Calculated properties

Task: estimate the vdW-DF3-opt2 result for ZrTeI (space group P3m1, no. 156).
Answer: cell volume V 91.05 Å³ and number of atoms in the cell 3

Q: What does MACE-MPA-0 (machine-learned potential) give for L10 NiFe (space group P4/mmm, no. 123)?
A: The cell volume V is 22.76 Å³ and the number of formula units Z is 1.

Q: What does PET-OMat-S (machine-learned potential) give for CaCuMnGe2 (space group I-4m2, no. 119)?
A: The cell volume V is 181.4 Å³ and the number of atoms in the cell is 10.

Task: estimate the PW91 result for Hg2SSe (space group P3m1, no. 156).
Answer: cell volume V 115.2 Å³ and number of formula units Z 1

Q: What does PET-MAD-S 1.6 (machine-learned potential) give for ordered Cd0.75Zn0.25S (space group R-3m, no. 166)?
A: The cell volume V (hexagonal axes) is 459.8 Å³, the number of atoms in the cell is 24 and the volume per atom is 19.16 Å³.

Task: estimate the r²SCAN result for MgCu3S2Te2 (space group R3m, no. 160).
Answer: cell volume V (hexagonal axes) 530.9 Å³ and number of atoms in the cell 24

Q: What does r2SCAN+rVV10 give for C10H28ClN5O11S (space group C2, no. 5)?
A: The cell volume V is 939.7 Å³ and the number of atoms in the cell is 112.

Q: What does r2SCAN+rVV10 give for Rb2U2TiSe6 (space group C2/m, no. 12)?
A: The cell volume V is 691.7 Å³, the number of formula units Z is 2 and the volume per atom is 31.44 Å³.

Task: estimate the r²SCAN result for NbPd3Au5 (space group Imm2, no. 44).
Answer: cell volume V 299.1 Å³ and number of formula units Z 2

Task: estimate the r2SCAN+rVV10 result for Y3NCl6 (space group P-1, no. 2).
Answer: cell volume V 476.0 Å³ and number of formula units Z 2

Task: estimate the rSCAN result for simple cubic antimony.
Answer: cell volume V (1 atom) 29.59 Å³ and volume per atom 29.59 Å³

Q: What does HSE06 give for AlB3Sb4 (space group R3m, no. 160)?
A: The cell volume V (hexagonal axes, 24 atoms) is 490.2 Å³.

Q: What does SevenNet-l3i5 (machine-learned potential) give for TaCu3 (space group Pm-3m)?
A: The cell volume V is 54.61 Å³ and the number of atoms in the cell is 4.

Q: What does GGA-PBE give for CaAl2ThO6 (space group Pmn21)?
A: The cell volume V (Z = 2) is 215.4 Å³.

Q: What does rev-vdW-DF2 give for SrPbCl4 (space group P4/nmm, no. 129)?
A: The cell volume V is 325.8 Å³ and the number of formula units Z is 2.

Q: What does HSE06 give for CdGa4P4S (space group Cm)?
A: The cell volume V (Z = 2) is 425.6 Å³ and the volume per atom is 21.28 Å³.